r2SCAN gives Cr2MnC in Cmcm a stiffness coefficient c11 of 382 GPa, a stiffness coefficient c12 of 72.8 GPa, a stiffness coefficient c13 of 90.6 GPa, a stiffness coefficient c22 of 225 GPa, a stiffness coefficient c23 of 57.5 GPa and a stiffness coefficient c33 of 336 GPa. r²SCAN+rVV10 predicts that Cs2Li2PaSe4 in C2/m has a stiffness coefficient c44 of 12.2 GPa, a stiffness coefficient c55 of 17.0 GPa, a stiffness coefficient c66 of 24.2 GPa, a stiffness coefficient c15 of 0.4 GPa, a stiffness coefficient c25 of 0.2 GPa and a stiffness coefficient c35 of 3.7 GPa. r²SCAN+rVV10 predicts that Ag(C4H4N2)(NO2) in C2/c has a stiffness coefficient c11 of 31.5 GPa, a stiffness coefficient c12 of 28.2 GPa, a stiffness coefficient c13 of 19.6 GPa, a stiffness coefficient c22 of 43.3 GPa, a stiffness coefficient c23 of 15.5 GPa and a stiffness coefficient c33 of 30.5 GPa. r2SCAN gives Y5GeSe4 in Immm a stiffness coefficient c44 of 31.0 GPa, a stiffness coefficient c55 of 81.5 GPa and a stiffness coefficient c66 of 31.8 GPa. r2SCAN predicts that RhCu5Au2 in I4/mmm has a stiffness coefficient c11 of 241 GPa, a stiffness coefficient c12 of 119 GPa, a stiffness coefficient c13 of 160 GPa, a stiffness coefficient c33 of 181 GPa, a stiffness coefficient c44 of 87.1 GPa and a stiffness coefficient c66 of 54.2 GPa. r2SCAN predicts that LaAg8Al4 in I4/mmm has a stiffness coefficient c11 of 171 GPa, a stiffness coefficient c12 of 68.3 GPa, a stiffness coefficient c13 of 58.0 GPa, a stiffness coefficient c33 of 161 GPa, a stiffness coefficient c44 of 17.6 GPa and a stiffness coefficient c66 of 29.6 GPa. r2SCAN gives Y3IrPd2 in Cmmm a stiffness coefficient c44 of 37.2 GPa, a stiffness coefficient c55 of 37.1 GPa and a stiffness coefficient c66 of 36.8 GPa. r²SCAN+rVV10 predicts that Ba2RhAuAs2 in P-6m2 has a stiffness coefficient c11 of 131 GPa, a stiffness coefficient c12 of 71.6 GPa, a stiffness coefficient c13 of 35.4 GPa, a stiffness coefficient c33 of 95.0 GPa and a stiffness coefficient c44 of 27.5 GPa. r2SCAN predicts that Cu5ZnGa2 in P4/mmm has a stiffness coefficient c11 of 241 GPa, a stiffness coefficient c12 of 44.7 GPa, a stiffness coefficient c13 of 134 GPa, a stiffness coefficient c33 of 152 GPa, a stiffness coefficient c44 of 96.9 GPa and a stiffness coefficient c66 of 5.1 GPa. r2SCAN predicts that MgCr6P4 in P-6m2 has a stiffness coefficient c11 of 209 GPa, a stiffness coefficient c12 of 61.4 GPa, a stiffness coefficient c13 of 48.0 GPa, a stiffness coefficient c33 of 193 GPa and a stiffness coefficient c44 of 73.3 GPa. r2SCAN predicts that Ti4C2O in C2/m has a stiffness coefficient c11 of 352 GPa, a stiffness coefficient c12 of 108 GPa, a stiffness coefficient c13 of 125 GPa, a stiffness coefficient c22 of 421 GPa, a stiffness coefficient c23 of 73.0 GPa and a stiffness coefficient c33 of 368 GPa. r2SCAN predicts that Pd2AuSb in Fm-3m has a stiffness coefficient c11 of 155 GPa, a stiffness coefficient c12 of 142 GPa and a stiffness coefficient c44 of 42.4 GPa. r2SCAN predicts that HfCoB4 in Pbam has a stiffness coefficient c11 of 577 GPa, a stiffness coefficient c12 of 154 GPa, a stiffness coefficient c13 of 127 GPa, a stiffness coefficient c22 of 588 GPa, a stiffness coefficient c23 of 124 GPa and a stiffness coefficient c33 of 477 GPa. r2SCAN gives ScIr5 in Cmmm a stiffness coefficient c44 of 197 GPa, a stiffness coefficient c55 of 205 GPa and a stiffness coefficient c66 of 193 GPa. r²SCAN+rVV10 gives Ca3Y3ScSe8 in R-3m a stiffness coefficient c11 of 114 GPa, a stiffness coefficient c12 of 30.7 GPa, a stiffness coefficient c13 of 40.6 GPa, a stiffness coefficient c33 of 93.2 GPa, a stiffness coefficient c44 of 49.2 GPa and a stiffness coefficient c14 of -16.8 GPa. r2SCAN gives Sc6BS5 in C2/m a stiffness coefficient c44 of 82.2 GPa, a stiffness coefficient c55 of 83.5 GPa, a stiffness coefficient c66 of 71.7 GPa, a stiffness coefficient c15 of -14.8 GPa, a stiffness coefficient c25 of 15.6 GPa and a stiffness coefficient c35 of 0.4 GPa.